At the r²SCAN+rVV10 level, In2CdI2Br2 in C2/m shows an exfoliation energy of 16.2 meV/Å², an exfoliation energy of 81 meV/atom and a layer ionisation energy of 5.77 eV.
At the r²SCAN+rVV10 level, NaSbAt4 in C2/m shows an exfoliation energy of 12.9 meV/Å², an exfoliation energy of 75 meV/atom, an exfoliation energy from a better stacking of 14.3 meV/Å² and a layer ionisation energy of 5.97 eV.
According to r²SCAN+U+rVV10, FePdCl5 in C2/c has an exfoliation energy of 12.8 meV/Å², an exfoliation energy of 59 meV/atom, an exfoliation energy without relaxing the layer of 15.8 meV/Å² and a layer ionisation energy of 7.83 eV.
According to rev-vdW-DF2, InSbSe in Pm has an exfoliation energy of 16.6 meV/Å².
At the r²SCAN+rVV10 level, NaZn2(SO3)2(OH)·H2O in P-1 shows an exfoliation energy of 34.3 meV/Å², an exfoliation energy of 56 meV/atom, an exfoliation energy without relaxing the layer of 43.2 meV/Å² and a layer ionisation energy of 5.74 eV.
At the r²SCAN+rVV10 level, ZrTeS2 in P21/m shows an exfoliation energy of 22.2 meV/Å², an exfoliation energy of 54 meV/atom and a layer ionisation energy of 5.01 eV.
At the optB86b-vdW level, orthorhombic PdS2 shows an exfoliation energy of 28.6 meV/Å².
According to r²SCAN+rVV10, LuNO5H2 in P21 has an exfoliation energy of 46.6 meV/Å², an exfoliation energy of 56 meV/atom, a layer ionisation energy of 8.62 eV and a layer electron affinity of 4.24 eV.